When monoclinic TaVIr2Si2 (Pm) is calculated with r²SCAN, the Si 3p electron count per atom (filled states) is 3.0 and the normalized first moment of the occupied Si 3p projected density of states about the VBM is -3.36 eV.
When hexagonal Cs6MoP4 (P6_3mc) is calculated with r2SCAN+rVV10, the Cs 5p electron count per atom (filled states) is 5.9, the normalized first moment of the occupied Cs 5p projected density of states about the VBM is -9.78 eV, the Mo 4d electron count per atom (filled states) is 5.1, the P 3p electron count per atom (filled states) is 4.3 and the normalized first moment of the occupied P 3p projected density of states about the VBM is -1.52 eV.
We ran r2SCAN+rVV10 on C12H14N2O4S (Pc) and found that its N 2p electron count per atom (filled states) is 3.6, its normalized first moment of the occupied N 2p projected density of states about the VBM is -5.80 eV, its S 3p electron count per atom (filled states) is 4.4 and its normalized first moment of the occupied S 3p projected density of states about the VBM is -1.21 eV.
When monoclinic K3La2CeO6 (C2/m) is calculated with r2SCAN+U, the Ce 5d electron count per atom (filled states) is 1.2, the normalized first moment of the occupied Ce 5d projected density of states about the VBM is -4.27 eV, the Ce 4f electron count per atom (filled states) is 1.2, the normalized first moment of the occupied Ce 4f projected density of states about the VBM is -0.42 eV, the O 2p electron count per atom (filled states) is 4.9 and the normalized first moment of the occupied O 2p projected density of states about the VBM is -3.79 eV.
We ran r2SCAN+U on triclinic Li2SrPuCl8 (P-1) and found that its Pu 6d electron count per atom (filled states) is 2.2, its Pu 5f electron count per atom (filled states) is 4.8, its normalized first moment of the occupied Pu 5f projected density of states about the VBM is -1.76 eV, its Cl 3p electron count per atom (filled states) is 5.5 and its normalized first moment of the occupied Cl 3p projected density of states about the VBM is -1.37 eV.
We ran r²SCAN on monoclinic Y5Pt (C2/m) and found that its Y 4d electron count per atom (filled states) is 2.0, its barycentre of the filled part of the Y 4d band referenced to the Fermi energy is -1.29 eV, its Pt 5d electron count per atom (filled states) is 9.0 and its barycentre of the filled part of the Pt 5d band referenced to the Fermi energy is -3.68 eV.
We ran r²SCAN on orthorhombic SrInGa2 (Pnma) and found that its In 5s electron count per atom (filled states) is 1.1, its barycentre of the filled part of the In 5s band referenced to the Fermi energy is -5.76 eV, its In 5p electron count per atom (filled states) is 2.1, its barycentre of the filled part of the In 5p band referenced to the Fermi energy is -3.07 eV, its Ga 4s electron count per atom (filled states) is 1.1 and its barycentre of the filled part of the Ga 4s band referenced to the Fermi energy is -6.39 eV.
When tetragonal Pt9Cu2In (P4/mmm) is calculated with r²SCAN, the Pt 5d electron count per atom (filled states) is 9.0, the barycentre of the filled part of the Pt 5d band referenced to the Fermi energy is -3.37 eV, the Cu 3d electron count per atom (filled states) is 9.7, the barycentre of the filled part of the Cu 3d band referenced to the Fermi energy is -2.37 eV, the In 5s electron count per atom (filled states) is 1.1 and the barycentre of the filled part of the In 5s band referenced to the Fermi energy is -7.12 eV.